Q: What does r²SCAN+rVV10 give for orthorhombic ZrI₂Br [Ama2]?
A: The mean Bader basin volume (Zr) is 14.8 Å³, the mean Bader basin volume (I) is 45.8 Å³ and the mean Bader basin volume (Br) is 37.3 Å³.

Task: estimate the r2SCAN result for tetragonal YBi(AsO₄)₂ [I4̄m2].
Answer: mean Bader basin volume (Y) 12.2 Å³, mean Bader basin volume (Bi) 15.8 Å³, mean Bader basin volume (As) 7.8 Å³ and mean Bader basin volume (O) 15.1 Å³

Q: What does r2SCAN give for tetragonal Ba₂PdPt₄Ga₃ intermetallic [P4̄m2]?
A: The mean Bader basin volume (Ba) is 23.5 Å³, the mean Bader basin volume (Pd) is 19.4 Å³, the mean Bader basin volume (Pt) is 24.6 Å³ and the mean Bader basin volume (Ga) is 14.7 Å³.

Task: estimate the r2SCAN result for tetragonal Hf₂FeAu intermetallic [P4/mmm].
Answer: mean Bader basin volume (Hf) 14.6 Å³, mean Bader basin volume (Fe) 17.6 Å³ and mean Bader basin volume (Au) 24.1 Å³

Q: What does r2SCAN give for monoclinic LaAg₂Sn₂ intermetallic [P2₁/m]?
A: The mean Bader basin volume (La) is 25.2 Å³, the mean Bader basin volume (Ag) is 22.7 Å³ and the mean Bader basin volume (Sn) is 26.3 Å³.

Q: What does r²SCAN+U+rVV10 give for tetragonal francium iron chloride Fr₃FeCl₅ [I4/mcm]?
A: The mean Bader basin volume (Fr) is 42.4 Å³, the mean Bader basin volume (Fe) is 13.4 Å³ and the mean Bader basin volume (Cl) is 35.5 Å³.

Q: What does r2SCAN give for tetragonal YScMg₂ intermetallic [P4/mmm]?
A: The mean Bader basin volume (Y) is 23.4 Å³, the mean Bader basin volume (Sc) is 19.1 Å³ and the mean Bader basin volume (Mg) is 29.8 Å³.

Q: What does r²SCAN+U give for trigonal copper iron scandium oxide Cu₂FeScO₄ [P3̄m1]?
A: The mean Bader basin volume (Cu) is 15.5 Å³, the mean Bader basin volume (Fe) is 8.0 Å³, the mean Bader basin volume (Sc) is 8.1 Å³ and the mean Bader basin volume (O) is 12.4 Å³.

Q: What does r²SCAN+U give for Sr2UO4 [Pbam]?
A: The mean Bader basin volume (Sr) is 17.1 Å³, the mean Bader basin volume (U) is 17.6 Å³ and the mean Bader basin volume (O) is 15.9 Å³.

Task: estimate the r2SCAN result for tetragonal VMn₄Al₃ intermetallic [P4/mmm].
Answer: mean Bader basin volume (V) 11.8 Å³, mean Bader basin volume (Mn) 15.8 Å³ and mean Bader basin volume (Al) 12.5 Å³

Task: estimate the r2SCAN result for orthorhombic YAg₆Zn₆ intermetallic [Immm].
Answer: mean Bader basin volume (Y) 16.1 Å³, mean Bader basin volume (Ag) 19.1 Å³ and mean Bader basin volume (Zn) 14.1 Å³

Q: What does r2SCAN give for HfMnAl2 [Cmcm]?
A: The mean Bader basin volume (Hf) is 16.0 Å³, the mean Bader basin volume (Mn) is 21.2 Å³ and the mean Bader basin volume (Al) is 14.5 Å³.

Q: What does r2SCAN give for tetragonal neodymium nickel phosphide NdNi₂P₂ [I4/mmm]?
A: The mean Bader basin volume (Nd) is 17.5 Å³, the mean Bader basin volume (Ni) is 11.5 Å³ and the mean Bader basin volume (P) is 16.6 Å³.

Q: What does r²SCAN+rVV10 give for tetragonal silver gold telluride AgAu₂Te₄ [I4₁/a]?
A: The mean Bader basin volume (Ag) is 20.2 Å³, the mean Bader basin volume (Au) is 24.4 Å³ and the mean Bader basin volume (Te) is 29.8 Å³.

Q: What does r²SCAN+rVV10 give for orthorhombic barium manganese tin selenide BaMnSnSe₄ [Fdd2]?
A: The mean Bader basin volume (Ba) is 27.7 Å³, the mean Bader basin volume (Mn) is 15.4 Å³, the mean Bader basin volume (Sn) is 20.6 Å³ and the mean Bader basin volume (Se) is 36.5 Å³.

Q: What does r²SCAN+rVV10 give for cubic Fr₂NaYbAt₆ [Fm3̄m]?
A: The mean Bader basin volume (Fr) is 49.5 Å³, the mean Bader basin volume (Na) is 9.5 Å³, the mean Bader basin volume (Yb) is 16.7 Å³ and the mean Bader basin volume (At) is 58.8 Å³.

Task: estimate the r²SCAN+rVV10 result for monoclinic ordered KBa₀.₅Ca₀.₅Cl₃ [P2₁/c].
Answer: mean Bader basin volume (K) 22.0 Å³, mean Bader basin volume (Ba) 27.2 Å³, mean Bader basin volume (Ca) 13.0 Å³ and mean Bader basin volume (Cl) 37.4 Å³

Q: What does r2SCAN give for Zr6BCl14 [Cmce]?
A: The mean Bader basin volume (Zr) is 13.2 Å³, the mean Bader basin volume (B) is 16.8 Å³ and the mean Bader basin volume (Cl) is 29.3 Å³.

Task: estimate the r2SCAN result for orthorhombic Cu₅AgAu₆ intermetallic [Immm].
Answer: mean Bader basin volume (Cu) 11.2 Å³, mean Bader basin volume (Ag) 15.0 Å³ and mean Bader basin volume (Au) 18.2 Å³

Task: estimate the r2SCAN result for monoclinic rubidium bismuth cadmium oxide Rb₃BiCd₂O₆ [C2/m].
Answer: mean Bader basin volume (Rb) 22.0 Å³, mean Bader basin volume (Bi) 13.3 Å³, mean Bader basin volume (Cd) 15.4 Å³ and mean Bader basin volume (O) 14.3 Å³

Task: estimate the r2SCAN result for monoclinic La₂Y₃Au₂ intermetallic [C2/m].
Answer: mean Bader basin volume (La) 31.7 Å³, mean Bader basin volume (Y) 23.3 Å³ and mean Bader basin volume (Au) 37.6 Å³

Task: estimate the r²SCAN+rVV10 result for monoclinic TlMnSbSe₃ [P2₁/m].
Answer: mean Bader basin volume (Tl) 30.1 Å³, mean Bader basin volume (Mn) 13.9 Å³, mean Bader basin volume (Sb) 23.0 Å³ and mean Bader basin volume (Se) 33.0 Å³

Q: What does r2SCAN give for tetragonal ThCoBN [P4/nmm]?
A: The mean Bader basin volume (Th) is 18.5 Å³, the mean Bader basin volume (Co) is 11.3 Å³, the mean Bader basin volume (B) is 6.7 Å³ and the mean Bader basin volume (N) is 12.9 Å³.

Task: estimate the r2SCAN result for Ca2CuZn [P4/mmm].
Answer: mean Bader basin volume (Ca) 15.1 Å³, mean Bader basin volume (Cu) 30.6 Å³ and mean Bader basin volume (Zn) 32.0 Å³